Hf2MnSi2 (space group #127) by r2SCAN (remark: metallic, and in good metals electrons carry most of the heat) => ratio of bulk modulus to shear modulus 1.40, vl 5.39 km s⁻¹, shear-wave speed cs 3.26 km s⁻¹, mean sound velocity vm 3.60 km s⁻¹, Debye temperature (ΘD) 423 K, amorphous limit of the lattice thermal conductivity 1.0 W/mK